Calculated properties

When PdV₃S₆ (P-1, #2) is calculated with DFT (r2SCAN), the elastic constant (C44) is 35.0 GPa, the elastic constant (C55) is 31.4 GPa, the elastic constant (C66) is 46.3 GPa, the elastic constant (C14) is -5.3 GPa, the elastic constant (C15) is 8.3 GPa and the elastic constant (C16) is -9.9 GPa.
We ran r2SCAN+rVV10 on VP2S6 (P1) and found that its mean phonon frequency (V) is 213 cm-1, its mean phonon frequency (P) is 403 cm-1 and its mean phonon frequency (S) is 245 cm-1.
We ran DFT (r2SCAN) on Mg₃In₂ (R-3m, #166) and found that its mean Bader basin volume (Mg) is 13.9 Å³ and its mean Bader basin volume (In) is 37.4 Å³.
We ran r2SCAN+rVV10 with HSE06 band edges on a substitutional N impurity at the S site (N_S) in CdS (cadmium(II) sulfide) (P6₃mc, #186) (Wyckoff position 2b at (1/3, 2/3, 0.44)) and found that its transition level above valence band (+3/+2) is 0.12 eV, its transition level below conduction band (+3/+2) is 2.07 eV, its transition level above valence band (0/-1) is 0.71 eV and its transition level below conduction band (0/-1) is 1.48 eV.
We ran r2SCAN+rVV10 on AgInSe₂ (110) grown on AgInS₂ (110), coincidence cell 2 and found that its work of separation is 1.01 J/m², its shortest distance across is 2.48 Å and its interface dipole is 0.04 eV.
When LiScPtSn (F-43m, #216) (ε_biax = +1% in the (001) plane) is calculated with MACE-MPA-0 (machine-learned potential), the volume is 17 Å³ per atom.
We ran HSE06 with spin–orbit coupling on Bi₂O₂S (bismuth oxysulfide) (I4/mmm, #139) and found that its undoped Seebeck coefficient (900 K) is -294 μV/K.
We ran DFT (r2SCAN) on La₉Mg₅Ni₄ (P4/mmm, #123) and found that its mean Bader basin volume (La) is 28.3 Å³, its mean Bader basin volume (Mg) is 27.1 Å³ and its mean Bader basin volume (Ni) is 26.9 Å³.
We ran r2SCAN with spin–orbit coupling on holes in TiFe4Si3 (P4/mmm) (remark: The undoped crystal's own electrons and holes change the coefficient by 10 μV/K or more up to 10¹⁹ per cm³ at 300 K, up to 10²⁰ at 600 K and up to 10²⁰ at 900 K, and the second set's often at heavier doping and lower temperature too. Those values hang on the gap, and on giving electrons and holes the same relaxation time. HSE06 gives these bands a gap of 1.10 eV) and found that its Seebeck coefficient at 900 K (doping 1e+18 per cm³) is 129 μV/K, its Seebeck coefficient at 900 K (doping 1e+19 per cm³) is 131 μV/K, its Seebeck coefficient at 900 K (doping 1e+20 per cm³) is 142 μV/K and its Seebeck coefficient at 900 K (doping 1e+21 per cm³) is 91 μV/K.
We ran rVV10 on C20H17ClN2O4 (P1) (at 4.5 GPa) (remark: doubtful: the result may have an error that comes from the set-up or the analysis) and found that its mean electron mass is 3.67 electron masses.
When SrIrAuGa2 (P4/nmm) is calculated with DFT (r2SCAN) (remark: metallic, and in good metals electrons carry most of the heat), the bulk over shear modulus is 4.73, the longitudinal sound speed is 3.56 km/s, the transverse sound speed is 1.44 km/s, the mean sound speed is 1.64 km/s, the Debye temperature is 179 K and the minimum lattice thermal conductivity is 0.48 W/(m K).
When PON (phosphorus oxynitride) (R-3, #148) is calculated with a learned potential, quasi-harmonic to first order, on a structure that the potential relaxed and DFT didn't, the mean linear thermal expansion at 300 K by a learned potential is 8.4 10⁻⁶/K, the mean Grüneisen parameter at 300 K by a learned potential is 0.33, the thermal pressure coefficient at 300 K by a learned potential is 0.54 MPa/K, the thermal expansion along a at 300 K by a learned potential is 3.0 10⁻⁶/K, the thermal expansion along b at 300 K by a learned potential is 3.0 10⁻⁶/K and the thermal expansion along c at 300 K by a learned potential is 19.3 10⁻⁶/K.